Calculated properties

| Compound | Symmetry | Functional | Result | measured |
|---|---|---|---|---|
| Pt3Cs2Te2O12 | P-1, triclinic | r2SCAN | density 6.03 g/cm³; cohesive energy 4.06 eV/atom | - |
| Zn5Pt11Pd8 | P4/mmm, tetragonal | r2SCAN | density 15.67 g/cm³; energy above competing phases 24 meV/atom; cohesive energy 4.58 eV/atom; states at Fermi level 0.91 per eV per atom | - |
| Ba2CuO3 | Immm | r2SCAN | density 6.28 g/cm³; energy above competing phases -26 meV/atom; cohesive energy 4.94 eV/atom | - |
| AcOCl | R-3m | r²SCAN+rVV10 | density 6.27 g/cm³; energy above competing phases 168 meV/atom; cohesive energy 6.09 eV/atom | AcOCl (tetragonal, P4/nmm): density = 7.23 g/cm³ |
| SnOHCl | C2/m, monoclinic | r²SCAN+rVV10 | density 4.16 g/cm³; energy above competing phases 23 meV/atom; cohesive energy 3.71 eV/atom | - |
| V2O3F | C2/m, monoclinic | r²SCAN+U | density 4.38 g/cm³ | V2O3F (rutile, P42/mnm): density = 4.57 g/cm³ (X-ray density, X-ray cell) |
| KHgAuC3N3 | C2/m, monoclinic | PBEsol | density 4.79 g/cm³ | - |
| EuLi2Te2 | P-3m1, trigonal | r²SCAN+rVV10 | density 5.07 g/cm³; energy above competing phases 9 meV/atom; cohesive energy 3.62 eV/atom | - |
| MnKCl3 | Pnma, orthorhombic | r2SCAN | density 2.72 g/cm³; energy above competing phases -14 meV/atom; cohesive energy 3.50 eV/atom | MnKCl3 (tetragonal perovskite): density = 2.67 g/cm³ (flotation in toluene) |
| Pt3PdS4 | Cmmm, orthorhombic | r²SCAN+rVV10 | density 9.20 g/cm³; energy above competing phases 6 meV/atom; cohesive energy 4.89 eV/atom | - |
| HfNI | Pmmn, orthorhombic | rev-vdW-DF2 | density 7.40 g/cm³; energy above competing phases -107 meV/atom | - |
| Ca2AlSiI | R3m | r²SCAN+rVV10 | density 3.27 g/cm³; energy above competing phases 38 meV/atom; cohesive energy 3.76 eV/atom; states at Fermi level 0.15 per eV per atom | - |
| CsMnVO4 | R-3m | r²SCAN+U | density 3.52 g/cm³ | - |
| K2Ni2CoF9 | Cmmm | r²SCAN+U | density 3.82 g/cm³; energy above competing phases 28 meV/atom | - |
| Cr2Pb6O9 | R32, rhombohedral | r2SCAN | density 8.67 g/cm³; energy above competing phases 359 meV/atom; cohesive energy 4.15 eV/atom | - |
| Ru6ZrLuB | F-43m, cubic | r2SCAN | density 11.19 g/cm³; cohesive energy 6.28 eV/atom; states at Fermi level 1.36 per eV per atom | - |
| VAlO4 | Pnnm, orthorhombic | r2SCAN | density 2.19 g/cm³; cohesive energy 6.09 eV/atom | - |
| WC-type ZrTe | - | r²SCAN+rVV10 | density 7.57 g/cm³; energy above competing phases -53 meV/atom; cohesive energy 5.32 eV/atom; states at Fermi level 0.12 per eV per atom | - |
| Lu2GeMoO8 | I-4 | r2SCAN | density 7.82 g/cm³; energy above competing phases -21 meV/atom; cohesive energy 6.28 eV/atom | - |
| RbPd2Se3 | R-3m | r²SCAN+rVV10 | density 5.72 g/cm³; energy above competing phases 0 meV/atom; cohesive energy 3.66 eV/atom | - |
| Li3Cr5Te8 | P-3m1 | PBE | density 5.83 g/cm³; cohesive energy 3.20 eV/atom; states at Fermi level 0.29 per eV per atom | - |
| Mn3Cu3O8 | C2/m, monoclinic | r2SCAN | density 5.70 g/cm³; energy above competing phases -5 meV/atom; cohesive energy 4.67 eV/atom; states at Fermi level 0.03 per eV per atom | - |
| Be4Na2O5 | Cm, monoclinic | r2SCAN | density 2.49 g/cm³; energy above competing phases 68 meV/atom; cohesive energy 5.37 eV/atom | - |
| In3Au2 | P-3m1, trigonal | r2SCAN | density 10.55 g/cm³; energy above competing phases 69 meV/atom; cohesive energy 3.04 eV/atom; states at Fermi level 0.34 per eV per atom | - |
| AcSbTe | Pnma, orthorhombic | r2SCAN | density 7.60 g/cm³; energy above competing phases 24 meV/atom; cohesive energy 4.24 eV/atom | - |
| MnUNSe | P4/nmm | r²SCAN+rVV10 | density 9.63 g/cm³; cohesive energy 5.48 eV/atom | - |
| AlRuTi2 | Fm-3m, cubic | r2SCAN | density 6.13 g/cm³; cohesive energy 5.30 eV/atom; states at Fermi level 0.894 per eV per atom | - |
| TiK2S3 | C2/c, monoclinic | r²SCAN+rVV10 | density 2.37 g/cm³; cohesive energy 4.27 eV/atom | - |
| UNi2As2 | P4/nmm | r2SCAN | density 10.38 g/cm³; energy above competing phases 24 meV/atom; cohesive energy 4.78 eV/atom; states at Fermi level 0.52 per eV per atom | - |
| NaZrIrSn | F-43m | r2SCAN | density 9.78 g/cm³; cohesive energy 4.83 eV/atom | - |
| Fe2Tl3Cl9 | P63mc, hexagonal | r²SCAN+U+rVV10 | density 5.05 g/cm³; energy above competing phases -2 meV/atom | - |
| Pt2TcSc3Sb3 | Imm2, orthorhombic | r²SCAN+rVV10 | density 8.56 g/cm³; cohesive energy 5.36 eV/atom; states at Fermi level 0.723 per eV per atom | - |